First-principles data

r2SCAN gives TmBi2O4Cl in P4/mmm a ratio of bulk to shear moduli (K/G) of 1.84, a longitudinal speed of sound of 3.99 km/s, a shear-wave speed c$_s$ of 2.24 km/s, a mean acoustic wave velocity of 2.49 km/s, a T$_D$ of 292 K and a minimum lattice contribution to the thermal conductivity of 0.73 W m⁻¹ K⁻¹.
r2SCAN+U+rVV10 predicts that CrSn2F6 in P-1 has a ratio of bulk to shear moduli (K/G) of 1.68, a longitudinal speed of sound of 2.97 km/s, a shear-wave speed c$_s$ of 1.71 km/s, a mean acoustic wave velocity of 1.90 km/s, a T$_D$ of 227 K and a minimum lattice contribution to the thermal conductivity of 0.57 W m⁻¹ K⁻¹.
r2SCAN gives FePd$_2$Se$_2$ in Ibam (remark: metallic, and in good metals electrons carry most of the heat) a ratio of bulk to shear moduli (K/G) of 2.82, a longitudinal speed of sound of 4.03 km/s, a shear-wave speed c$_s$ of 1.98 km/s, a mean acoustic wave velocity of 2.22 km/s, a T$_D$ of 259 K and a minimum lattice contribution to the thermal conductivity of 0.68 W m⁻¹ K⁻¹.
r2SCAN predicts that Ca$_2$Ti$_2$O$_5$Se$_2$ in C2/m has a ratio of bulk to shear moduli (K/G) of 2.18, a longitudinal speed of sound of 6.14 km/s, a shear-wave speed c$_s$ of 3.27 km/s, a mean acoustic wave velocity of 3.66 km/s, a T$_D$ of 432 K and a minimum lattice contribution to the thermal conductivity of 1.1 W m⁻¹ K⁻¹.
r2SCAN gives KNdP4O12 in P21 a ratio of bulk to shear moduli (K/G) of 1.33, a longitudinal speed of sound of 5.39 km/s, a shear-wave speed c$_s$ of 3.31 km/s, a mean acoustic wave velocity of 3.65 km/s, a T$_D$ of 453 K and a minimum lattice contribution to the thermal conductivity of 1.2 W m⁻¹ K⁻¹.
r2SCAN predicts that Mn$_4$AuC$_2$As in P$\bar{6}$m2 (remark: metallic, and in good metals electrons carry most of the heat) has a ratio of bulk to shear moduli (K/G) of 1.98, a longitudinal speed of sound of 5.52 km/s, a shear-wave speed c$_s$ of 3.03 km/s, a mean acoustic wave velocity of 3.38 km/s, a T$_D$ of 442 K and a minimum lattice contribution to the thermal conductivity of 1.2 W m⁻¹ K⁻¹.
r2SCAN gives Ta$_5$Al in Cmmm (remark: metallic, and in good metals electrons carry most of the heat) a ratio of bulk to shear moduli (K/G) of 3.01, a longitudinal speed of sound of 4.32 km/s, a shear-wave speed c$_s$ of 2.07 km/s, a mean acoustic wave velocity of 2.33 km/s, a T$_D$ of 267 K and a minimum lattice contribution to the thermal conductivity of 0.70 W m⁻¹ K⁻¹.
r2SCAN predicts that Y$_2$PdAu in P2$_1$/m (remark: metallic, and in good metals electrons carry most of the heat) has a ratio of bulk to shear moduli (K/G) of 3.26, a longitudinal speed of sound of 3.82 km/s, a shear-wave speed c$_s$ of 1.78 km/s, a mean acoustic wave velocity of 2.01 km/s, a T$_D$ of 210 K and a minimum lattice contribution to the thermal conductivity of 0.51 W m⁻¹ K⁻¹.